At the r²SCAN+rVV10 level, ordered W₀.₅Mo₀.₅Se₂ (P-3m1) shows a lattice vibrational free energy at 50 K of 36 meV/atom, a lattice vibrational free energy at 100 K of 34 meV/atom, a lattice vibrational free energy at 200 K of 18 meV/atom, a lattice vibrational free energy at 298 K of -8 meV/atom, a lattice vibrational free energy at 600 K of -129 meV/atom and a lattice vibrational free energy at 1000 K of -349 meV/atom.
At the r²SCAN+rVV10 level, Y₆TiF₂₂ (P-1) shows a mass per unit volume of 4.50 g/cm3, an energy relative to competing phases of 45 meV/atom and an energy of cohesion of 6.09 eV/atom.
According to Boltzmann equation in PET-OMat, on a structure that the potential relaxed and DFT didn't, CuPdO2 (Pmmm) (temperature: 300) has a mean LTC at 300 K (phonon Boltzmann equation, machine-learned force field) of 35.67 W/(m·K), a lattice thermal conductivity (LTC) along the highest-LTC direction, MLFF-based BTE, 300 K of 48.00 W/(m·K), a min. principal κ_L (300 K, BTE, MLIP) of 28.69 W/(m·K), a κ_ph anisotropy ratio (max/min, 300 K, MLFF + BTE) of 1.67, an isotropic average of κ_l at 300 K in the absence of isotopic disorder (MLFF-based Boltzmann transport calculation) of 37.79 W/(m·K) and a phonon ⟨Γ/ω⟩ at 300 K (MLIP, BTE) of 0.93 %.
At the hybrid DFT (HSE06) level, TlCu₃Se₂ (C2/m) shows a lattice parameter along the a axis of 15.23 Å, a unit-cell edge length b of 4.008 Å, a unit-cell edge length c of 8.578 Å, a mass per unit volume of 7.539 g/cm3, an average distance from each atom to its closest neighbor of 2.564 Å and an interaxial angle β in the conventional cell of 111.5 deg.